- Ag1 Au1 Se1 Si1 Sr1 Te3 (P1, No. 1): PET-OMat-S (machine-learned potential) (remark: doubtful: the cell and its end members may not have kept one structure) energy of mixing from SrAg2SiTe3Se and SrAu2SiTe3Se in the P1 structure -2.136 meV/atom